{"compound": "C3 N6 Y2", "space_group": "R-3c", "system": "+3.6% (0001) biaxial strain, out-of-plane dimension fixed", "method": "r2SCAN", "elastic strain energy [meV per atom]": 16.00, "half-trace of the in-plane stress tensor (compression negative) [GPa]": 4.407}
{"compound": "Al1 K1 Te2", "space_group": "P42/m", "system": "(001) plane strained biaxially by -1.5%", "method": "MACE-MPA-0+D3(BJ) (machine-learned potential)", "elastic strain energy [meV per atom]": 1.213, "half-trace of the in-plane stress tensor (compression negative) [GPa]": -0.313}
{"compound": "Mg6 S2 Se1 Te3", "space_group": "P31m", "system": "(0001) plane strained biaxially by +1%", "method": "r2SCAN", "elastic strain energy [meV per atom]": 1.311, "half-trace of the in-plane stress tensor (compression negative) [GPa]": 0.756}
{"compound": "C20H16Br2", "space_group": "P-1", "system": "+1.6% (001) biaxial strain, out-of-plane dimension fixed", "method": "r2SCAN+D3(BJ)", "elastic strain energy [meV per atom]": 0.343, "half-trace of the in-plane stress tensor (compression negative) [GPa]": 0.307}
{"compound": "Al4 As3 Sb1", "space_group": "Pmm2", "system": "(001) plane strained biaxially by +1%", "method": "MS1", "elastic strain energy [meV per atom]": 1.665, "half-trace of the in-plane stress tensor (compression negative) [GPa]": 1.084}
{"compound": "Ag1 Se2 Y1", "space_group": "C2/m", "system": "(010) plane strained biaxially by -0.5%", "method": "PBEsol", "elastic strain energy [meV per atom]": 0.311, "half-trace of the in-plane stress tensor (compression negative) [GPa]": -0.406}
{"compound": "La2 Mg1 O6 Zr1", "space_group": "R-3", "system": "(0001) plane strained biaxially by +1.5%", "method": "MACE-MPA-0 (machine-learned potential)", "elastic strain energy [meV per atom]": 6.078, "half-trace of the in-plane stress tensor (compression negative) [GPa]": 4.742}
{"compound": "Mg2 O3 Zn1", "space_group": "I4/mmm", "system": "(100) plane strained biaxially by -1%", "method": "PBEsol", "elastic strain energy [meV per atom]": 2.356, "half-trace of the in-plane stress tensor (compression negative) [GPa]": -3.729}
{"compound": "Ca1 Sb2 Sc1", "space_group": "I4/mmm", "system": "(001) plane strained biaxially by +2.4%", "method": "r2SCAN+rVV10", "remark": "doubtful", "elastic strain energy [meV per atom]": 8.734}
{"compound": "2H-ScCuO2", "space_group": "P63/mmc", "system": "+1.2% shear strain between [1-100] and [11-20]", "method": "r2SCAN", "elastic strain energy [meV per atom]": 0.438, "shear component of the stress tensor [GPa]": 0.908}
{"compound": "CuAu-type CuInS2", "system": "+3% (110) biaxial strain, out-of-plane dimension fixed", "method": "r2SCAN", "elastic strain energy [meV per atom]": 17.41, "half-trace of the in-plane stress tensor (compression negative) [GPa]": 4.097}
{"compound": "C40 TaSi2", "system": "(0001) plane strained biaxially by +1.5%", "method": "CHGNet 0.3.0 (machine-learned potential)", "elastic strain energy [meV per atom]": 3.064, "half-trace of the in-plane stress tensor (compression negative) [GPa]": 2.316}
{"compound": "tetrabasic lead sulfate (Pb5SO8)", "system": "(001) plane strained biaxially by +1%", "method": "PBEsol", "elastic strain energy [meV per atom]": 0.600, "half-trace of the in-plane stress tensor (compression negative) [GPa]": 0.522}
{"compound": "InAl3SbAs3", "space_group": "P3m1", "system": "+1.5% biaxial strain in the (10-10) plane", "method": "optB88-vdW", "elastic strain energy [meV per atom]": 4.372, "half-trace of the in-plane stress tensor (compression negative) [GPa]": 1.712}
{"compound": "B2 S6 Sn1 Ti1", "space_group": "R-3", "system": "+1% (0001) biaxial strain, out-of-plane dimension fixed", "method": "r2SCAN", "elastic strain energy [meV per atom]": 2.068, "half-trace of the in-plane stress tensor (compression negative) [GPa]": 1.617}
{"compound": "Be1 Cd2 S4 Zn1", "space_group": "R3m", "system": "-2.4% [11-20] uniaxial strain", "method": "PBEsol", "elastic strain energy [meV per atom]": 2.429, "σ_uniaxial (tensile > 0) [GPa]": -1.595}
{"compound": "Mo1 V11", "space_group": "Immm", "system": "-0.75% [010] uniaxial strain", "method": "SevenNet-l3i5 (machine-learned potential)", "elastic strain energy [meV per atom]": 0.392, "σ_uniaxial (tensile > 0) [GPa]": -1.237}
{"compound": "monoclinic BaBiO3", "space_group": "C2/m", "system": "+3% [001] uniaxial strain", "method": "r2SCAN", "elastic strain energy [meV per atom]": 7.197, "σ_uniaxial (tensile > 0) [GPa]": 4.707}
{"compound": "Cd1 Se1 Te4 Zn4", "space_group": "R3m", "system": "(10-10) plane strained biaxially by +2.4%", "method": "Stillinger-Weber (force field)", "elastic strain energy [meV per atom]": 8.740, "half-trace of the in-plane stress tensor (compression negative) [GPa]": 2.074}
{"compound": "Cu2 S3 Si1", "space_group": "Imm2", "system": "-2.25% (010) biaxial strain, out-of-plane dimension fixed", "method": "PBEsol", "elastic strain energy [meV per atom]": 12.34, "half-trace of the in-plane stress tensor (compression negative) [GPa]": -5.411}
{"compound": "Ga1 In1 Se2", "space_group": "P3m1", "system": "+1.5% shear deformation between [11-20] and [0001]", "method": "PET-OMat-S+D3(BJ) (machine-learned potential)", "elastic strain energy [meV per atom]": 0.176, "shear component of the stress tensor [GPa]": 0.142}
{"compound": "MgLaIrGe2", "space_group": "I-4m2", "system": "+1.2% uniaxial strain along [001]", "method": "PET-MAD-S 1.6 (machine-learned potential)", "elastic strain energy [meV per atom]": 0.506, "σ_uniaxial (tensile > 0) [GPa]": 0.720}
{"compound": "F3 Li3 Mo1 O3", "space_group": "R3", "system": "(0001) plane strained biaxially by +2%", "method": "r2SCAN", "elastic strain energy [meV per atom]": 3.620, "half-trace of the in-plane stress tensor (compression negative) [GPa]": 2.756}
{"compound": "L12 TiPd3", "space_group": "Pm-3m", "system": "-1.2% biaxial strain in the (111) plane", "method": "PBEsol", "elastic strain energy [meV per atom]": 5.910, "half-trace of the in-plane stress tensor (compression negative) [GPa]": -5.454}
{"compound": "As1 B1 Ga1 N1", "space_group": "P-6m2", "system": "(0001) plane strained biaxially by +0.5%", "method": "PET-OMAD-S+D3(BJ) (machine-learned potential)", "elastic strain energy [meV per atom]": 1.218, "half-trace of the in-plane stress tensor (compression negative) [GPa]": 2.550}
{"compound": "gray Se", "system": "-3% (10-10) biaxial strain, out-of-plane dimension fixed", "method": "PET-OMat-S+D3(BJ) (machine-learned potential)", "elastic strain energy [meV per atom]": 10.66, "half-trace of the in-plane stress tensor (compression negative) [GPa]": -2.429}
{"compound": "Ag1 Bi1 O1 Se1", "space_group": "P4/nmm", "system": "(110) plane strained biaxially by -3%", "method": "PBEsol", "elastic strain energy [meV per atom]": 17.22, "half-trace of the in-plane stress tensor (compression negative) [GPa]": -5.213}
{"compound": "Co1 Mn1 Se4 Zn2", "space_group": "P-42m", "system": "uniaxial ε_[001] = +1.5%, ε_⊥ = 0", "method": "MACE-MPA-0 (machine-learned potential)", "remark": "doubtful: it relaxed to a cell whose proportions differ from the given one's by over 8%", "elastic strain energy [meV per atom]": 0.570, "σ_uniaxial (tensile > 0) [GPa]": 0.528}
{"compound": "H1 S1 Sc1 Se1", "space_group": "Cmc21", "system": "(010) plane strained biaxially by +1%", "method": "PET-MAD-S 1.6+D3(BJ) (machine-learned potential)", "elastic strain energy [meV per atom]": 1.395, "half-trace of the in-plane stress tensor (compression negative) [GPa]": 1.032}
{"compound": "TiGeO4", "space_group": "I-4m2", "system": "-2% biaxial strain in the (001) plane", "method": "LDA", "elastic strain energy [meV per atom]": 8.213, "half-trace of the in-plane stress tensor (compression negative) [GPa]": -6.106}
{"compound": "Cs2AgBiCl6 double perovskite", "space_group": "Fm-3m", "system": "(001) plane strained biaxially by -0.8%", "method": "mBEEF", "elastic strain energy [meV per atom]": 0.559, "half-trace of the in-plane stress tensor (compression negative) [GPa]": -0.275}
{"compound": "Ag1 Cu1 O4 Pd1", "space_group": "Imma", "system": "(001) plane strained biaxially by +0.5%", "method": "MACE-MPA-0 (machine-learned potential)", "elastic strain energy [meV per atom]": 0.178, "half-trace of the in-plane stress tensor (compression negative) [GPa]": 0.459}